{"formula": "defect chalcopyrite Ga2HgTe4", "xc": "DFT-PBEsol", "elastic constant C13 [GPa]": 25.49, "elastic constant C33 [GPa]": 47.69, "elastic constant C44 [GPa]": 25.39, "Poisson's ratio (Hill average)": 0.260, "longitudinal speed of sound in a polycrystal [km/s]": 2.909, "transverse speed of sound in a polycrystal [km/s]": 1.657}
{"formula": "ZnSr", "sg": "Pnma, no. 62", "xc": "DFT-r2SCAN", "volume [Å³/atom]": 31.4}
{"formula": "RbSb3Se5", "sg": "Pnma, no. 62", "xc": "r2SCAN+rVV10", "net magnetic moment [μB/atom]": 0.00}
{"formula": "Na5NiO5C", "sg": "Pmm2, no. 25", "xc": "DFT-r2SCAN", "density [g/cm³]": 2.50, "energy above competing phases [meV/atom]": 44, "cohesive energy [eV/atom]": 4.18}
{"formula": "ordered Hg0.5Zn0.5S", "sg": "P63mc, no. 186", "xc": "DFT-PBEsol", "lattice constant a [Å]": 3.954, "lattice constant c [Å]": 13.11, "density [g/cm³]": 6.175, "mean distance to the nearest neighbour [Å]": 2.375}
{"formula": "O-doped Al46In2N48", "xc": "HSE (32% exact exchange)", "energy over the unstrained binaries [meV per cation]": 27}
{"formula": "In2ScAgBr6", "sg": "Fm-3m, no. 225", "xc": "DFT-r2SCAN", "density [g/cm³]": 4.50, "energy above competing phases [meV/atom]": 97, "cohesive energy [eV/atom]": 3.10}
{"formula": "U5O13", "sg": "P2/m", "experiment": "U5O13 (orthorhombic): density = 8.38 g/cm³", "xc": "r2SCAN+rVV10", "density [g/cm³]": 6.72, "energy above competing phases [meV/atom]": 111, "cohesive energy [eV/atom]": 7.09}
{"formula": "FeMnCs2H6", "sg": "I4/mmm, no. 139", "xc": "DFT-r2SCAN", "density [g/cm³]": 4.33, "cohesive energy [eV/atom]": 2.26}
{"formula": "CaI3SCN", "sg": "Pmn21, no. 31", "xc": "r2SCAN+rVV10", "exfoliation energy [meV/Å²]": 13.8}
{"formula": "Sn2BaRaO6", "sg": "P4/mmm, no. 123", "xc": "DFT-r2SCAN", "mean electron effective mass [m_e]": 0.18}
{"formula": "BeB2O4", "sg": "Cc, no. 9", "xc": "DFT-HSE06", "electronic permittivity": 2.89, "lowest optical vibration at Γ [cm⁻¹]": 248, "highest vibration at Γ, with the longitudinal shift [cm⁻¹]": 1340}
{"formula": "PtPdSr6", "sg": "R-3, no. 148", "xc": "DFT-r2SCAN", "share of sunlight that a flat surface absorbs [%]": 40, "plasmonic quality −ε1/ε2 at 633 nm": 1.15, "reflectance at 633 nm [%]": 67, "transmittance of daylight through a film 10 nm thick [%]": 58}
{"formula": "alpha-AlNaO2", "sg": "R-3m, no. 166", "xc": "DFT-HSE06", "net magnetic moment [μB/atom]": 0.00}
{"formula": "BaMg2As2O8", "sg": "R-3, no. 148", "xc": "DFT-HSE06", "calculated band gap [eV]": 5.76}
{"formula": "ZnO", "case": "(10-10)-oriented film, about 11 Å thick, with Mg for the outermost Zn", "xc": "HSE06@PBE", "electron affinity [eV]": 3.82}
{"formula": "BiNaSe2", "sg": "R-3m, no. 166", "xc": "PET-OMAD-S (machine-learned potential)", "volume [Å³/atom]": 26.4}
{"formula": "RhAuRb2I6", "sg": "P21/c, no. 14", "xc": "r2SCAN+rVV10", "formation energy [eV/atom]": -0.77}
{"formula": "K2CuBr4", "sg": "P4/mmm", "xc": "DFT-PBEsol", "remark": "doubtful", "density of states within about 0.2 eV of the Fermi level [states/eV per atom]": 0.362, "largest spin moment on one atom [μB]": 0.241, "Poisson's ratio (Hill average)": 0.248}
{"formula": "HfNBr", "sg": "P4/nmm, no. 129", "xc": "r2SCAN+D4", "formation energy [eV/atom]": -1.77}
{"formula": "CuCoMnF6", "sg": "C2", "xc": "r2SCAN+U", "density [g/cm³]": 4.56, "energy above competing phases [meV/atom]": 54}
{"formula": "CaNbO2N", "sg": "Cc", "xc": "r2SCAN+rVV10", "volume [Å³/atom]": 12.6}
{"formula": "LaTaO4", "sg": "Cmc21", "xc": "DFT-PBEsol", "formation energy [eV/atom]": -3.29}
{"formula": "(PH4)(PF3)2(PO2F2)", "sg": "P2", "xc": "r2SCAN+rVV10", "density [g/cm³]": 1.92, "energy above competing phases [meV/atom]": 80, "cohesive energy [eV/atom]": 3.85}
{"formula": "AlCoLiH5", "sg": "Imm2, no. 44", "case": "no spin", "xc": "DFT-r2SCAN", "density [g/cm³]": 3.00, "cohesive energy [eV/atom]": 2.87, "states at Fermi level [per eV per atom]": 0.01}
{"formula": "Al9Fe2Zr8", "sg": "P-6m2, no. 187", "xc": "DFT-r2SCAN", "volume [Å³/atom]": 18.0}
{"formula": "Cr2ZnSe4", "sg": "P63mc, no. 186", "xc": "DFT-r2SCAN", "formation energy [eV/atom]": -0.83}
{"formula": "Tc2ThGe2", "sg": "I4/mmm, no. 139", "xc": "DFT-r2SCAN", "remark": "the magnetic order is undecided", "net magnetic moment [μB/atom]": 0.00}
{"formula": "ordered Ga0.5Al0.5N", "sg": "R3m, no. 160", "xc": "PBE0@PBE", "calculated band gap [eV]": 4.67}
{"formula": "BeK4As2", "sg": "R-3m, no. 166", "xc": "r2SCAN+rVV10", "density [g/cm³]": 2.22, "energy above competing phases [meV/atom]": -54, "cohesive energy [eV/atom]": 2.51}
{"formula": "WTaS4", "sg": "Cm, no. 8", "case": "two-dimensional (2D) nanosheet, 2 layers", "xc": "PBE+D3(BJ)", "cleavage energy [J/m2]": 0.60}
{"formula": "BaTe2O5", "sg": "P21/c, no. 14", "xc": "DFT-r2SCAN", "net magnetic moment [μB/atom]": 0.00}